According to r2SCAN meta-GGA, AcBeBrF4 [C2/m, No. 12] has a volume of the unit cell of 512.4 Å³ and a number of formula units Z of 4. At the r2SCAN meta-GGA level, lutetium oxide (Lu2O3) [Cmcm, No. 63] shows a volume of the unit cell (Z = 4) of 252.8 Å³ and a volume per atom of 12.64 Å³. At the HSE06+D3 level, Ge7Se12F4 [P-4] shows a volume of the unit cell of 543.7 Å³, a number of atoms in the cell of 23 and a volume per atom of 23.64 Å³. According to r2SCAN+rVV10, La2Na3Te6U [C2/m, No. 12] has a volume of the unit cell (Z = 2) of 810.2 Å³. At the DFT (PBE) level, ZrSiO4 [Fmmm] shows a volume of the unit cell of 1163 Å³ and a number of atoms in the cell of 48. At the r2SCAN+D4 level, AgBrH3N [P2_1/m, No. 11] shows a volume of the unit cell (12 atoms) of 163.2 Å³. According to r2SCAN meta-GGA, As2MoTe2 [P3m1, No. 156] has a volume of the unit cell (Z = 1) of 137.9 Å³. At the SOGGA11 level, AsCuOSr2 [P2_1/m, No. 11] shows a volume of the unit cell (10 atoms) of 228.9 Å³. According to WC, rock-salt yttrium monoselenide has a volume of the unit cell of 184.4 Å³ and a number of atoms in the cell of 8. According to r2SCAN meta-GGA, Rb2BeP2 [Cmc21] has a volume of the unit cell of 509.8 Å³ and a number of formula units Z of 4. At the r2SCAN meta-GGA level, CaF6Th [P-6, No. 174] shows a volume of the unit cell of 118.6 Å³ and a number of atoms in the cell of 8. At the MACE-MPA-0 (machine-learned potential) level, AlGa4Sb5 [Imm2, No. 44] shows a volume of the unit cell of 596.4 Å³, a number of formula units Z of 2 and a volume per atom of 29.82 Å³. At the MACE-MPA-0+D3(BJ) (machine-learned potential) level, beta-GaInO3 shows a volume of the unit cell of 252.0 Å³ and a number of atoms in the cell of 20. At the DFT (PBEsol) level, TiVGeSi3 [C2] shows a volume of the unit cell (Z = 2) of 162.2 Å³. At the r2SCAN meta-GGA level, CdPbSe2 [P3m1, No. 156] shows a volume of the unit cell of 402.4 Å³, a number of formula units Z of 3 and a volume per atom of 33.54 Å³. According to HSE06 hybrid DFT, Ag3Nb4 [P6/mmm, No. 191] has a volume of the unit cell of 123.8 Å³ and a number of formula units Z of 1. At the DFT (PBEsol) level, Rb3TaS4 [I-43m] shows a volume of the unit cell (16 atoms) of 505.6 Å³. At the DFT (PBEsol) level, Hf2ZrFe6Al3 [Immm] shows a volume of the unit cell (24 atoms) of 317.6 Å³. According to HSE12s, NbSi8W3 [Pmmm, No. 47] has a volume of the unit cell of 162.6 Å³, a number of atoms in the cell of 12 and a volume per atom of 13.55 Å³. According to DFT (PBEsol), Al4Co7Sn [P-3m1, No. 164] has a volume of the unit cell (Z = 1) of 143.8 Å³. At the PW91 level, GaSn2 [Fm-3m, No. 225] shows a volume of the unit cell of 332.3 Å³ and a number of formula units Z of 4. At the DFT-LDA level, CoRh7 [I4/mmm, No. 139] shows a volume of the unit cell (16 atoms) of 206.3 Å³. At the DFT (PBEsol) level, Co2Pt4AuPd [P4mm] shows a volume of the unit cell (8 atoms) of 113.5 Å³. At the MACE-MPA-0 (machine-learned potential) level, Hf2In2O7 [C2/m, No. 12] shows a volume of the unit cell (Z = 2) of 343.4 Å³ and a volume per atom of 15.61 Å³.